{"formula": "triclinic C₆H₂N₂S₂", "sg": "P1̄, No. 2", "xc": "r²SCAN+rVV10", "stiffness coefficient c45 [GPa]": -3.1, "stiffness coefficient c46 [GPa]": 1.7, "stiffness coefficient c56 [GPa]": -0.7}
{"formula": "cubic KI(100)/tetragonal AgTaF₆(001) stack", "xc": "r²SCAN+rVV10 with HSE06 band edges", "band offset VBM(KI) − VBM(AgTaF₆) [eV]": 1.94, "band offset CBM(KI) − CBM(AgTaF₆) [eV]": 1.45}
{"formula": "rhombohedral Sr₂TlIO₆", "sg": "R3, No. 146", "xc": "PBEsol", "static ε_r": 13}
{"formula": "orthorhombic MnSbO₄", "sg": "Cmmm, No. 65", "xc": "r²SCAN+U", "mean vibrational wavenumber of the Mn sublattice [cm-1]": 275, "mean vibrational wavenumber of the Sb sublattice [cm-1]": 239, "mean vibrational wavenumber of the O sublattice [cm-1]": 472}
{"formula": "Zr(0001) contact to monolayer GaSe", "xc": "r²SCAN+rVV10", "remark": "the sheet didn't stay whole", "unrelaxed W_sep [J/m^2]": 4.46, "interface distance d [Å]": 2.21, "work function Φ of the contact [eV]": 4.33, "VL shift on addition of the two-dimensional layer [eV]": 0.813}
{"formula": "trigonal CsCaSbCl₆", "sg": "P312, No. 149", "case": "(0001) plane strained biaxially by -0.5%", "xc": "optB88-vdW", "average volume per atom [Å^3/atom]": 35}
{"formula": "tetragonal PdCu₂Zn", "sg": "P4/mmm, No. 123", "xc": "r2SCAN", "imaginary part of the interband dielectric function at 3 eV": 8.3, "imaginary part of the interband dielectric function at 5 eV": 5.9}
{"formula": "Fd-3m La2Zr2O7(110) on C2/m SrBi2O4(100)", "xc": "r²SCAN+rVV10", "work of interfacial separation [J/m^2]": 0.500, "shortest film–substrate distance [Å]": 2.26, "interface dipole barrier [eV]": 0.641}
{"formula": "trigonal CsCaPmBr₆", "sg": "P3̄1c, No. 163", "xc": "r²SCAN+rVV10", "average volume per atom [Å^3/atom]": 41}
{"formula": "orthorhombic C₁₇H₁₂Mn₂O₅", "sg": "Pmn2₁, No. 31", "xc": "r²SCAN+rVV10", "average volume per atom [Å^3/atom]": 10}
{"formula": "tetragonal ScCrFe₂C", "sg": "P4/mmm, No. 123", "xc": "r2SCAN", "DOS within ~0.2 eV of E_F [states/eV per atom]": 0.687, "spin polarisation of the electronic states near the Fermi level [%]": -40.67, "maximum atom-resolved spin moment [μ_B]": 2.377}
{"formula": "K2Re3S6", "sg": "C2/c", "xc": "r2SCAN", "energy above the convex hull [meV per atom]": 0.0, "atomization energy per atom [eV/atom]": 4.77, "calculated density [g/cm3]": 5.71, "E_form (SOC) [eV/atom]": -0.923}